DFT results

MoO(AsF$_{6}$)F$_{3}$ (P2$_{1}$/c) / r2SCAN+rVV10 / energy above hull (E$_{hull}$): 0.0 meV atom⁻¹ / cohesive energy of the solid: 4.11 eV atom⁻¹ / calculated density: 3.71 g/cm^3
LaNiIn$_{4}$ (Pmma) / r2SCAN / V$_{zz}$(La): 7.34 ×10²¹ V/m² / (V$_{xx}$ − V$_{yy}$)/V$_{zz}$ at the La site: 0.19 / La NQCC (absolute value): 36.6 MHz / La NQR frequency ν$_{NQR}$ (highest line): 7.81 MHz / V$_{zz}$(Ni): 1.59 ×10²¹ V/m² / (V$_{xx}$ − V$_{yy}$)/V$_{zz}$ at the Ni site: 0.39
Y$_{2}$AgAu$_{3}$Al$_{4}$ (P-4m2) / r2SCAN / C11: 161 GPa / C12: 67.3 GPa / C13: 92.5 GPa / C33: 154 GPa / C44: 46.2 GPa / C66: 37.4 GPa
Ir(100) grown on Ba$_{2}$SnO$_{4}$(001) / r2SCAN+rVV10 (remark: this method failed a lab check: work of separation) / W$_{sep}$: 1.11 J/m²
Zr5Ru4Zn (P4/mmm) / r2SCAN / bare intraband plasma frequency ħω_p: 2.84 eV / lowest bare plasma energy over all polarisations: 1.94 eV / lowest plasmon energy: 13.44 eV / solar absorptivity of the opaque material: 44 % / light transmittance τ$_{v}$ of a 10 nm layer: 20 % / spectral width of the hyperbolic regime: 0.00 eV
RuIn$_{4}$ (Im-3m) / r2SCAN / average volume of ruthenium atoms by Bader partitioning: 20.3 Å^3 / average volume of indium atoms by Bader partitioning: 24.9 Å^3
Ga3Al3Sb2PAs3 (Cm), +1.5% uniaxial strain along [100] / HSE06 / longest P–X distance (X = first-shell neighbor): 2.435 Å / avg. transverse strain ε$_{T}$: -0.340 %
Cr$_{3}$Fe$_{3}$SiAs$_{2}$ (P-62m) / r2SCAN / formation energy from the elements: -0.17 eV atom⁻¹
LaMg$_{2}$GaSi (I4mm) / r2SCAN / volume dependence of the magnetic moment, ∂ln m/∂ln V: 3.83 / bulk modulus: 63.6 GPa
carbonyl sulphide (COS) (R3m), pressurized to 4.5 GPa / QSGW / calculated band gap: 7.97 eV
Sr$_{2}$Ni$_{5}$Ge$_{4}$ (C2/m) / r2SCAN / density of states at the Fermi level: 0.50 per eV per atom
Cd$_{2}$FeIrO$_{6}$ (P2$_{1}$/c) / r2SCAN+U / energy above hull (E$_{hull}$): 56 meV atom⁻¹ / calculated density: 8.42 g/cm^3 / formation energy with SOC: -1.275 eV atom⁻¹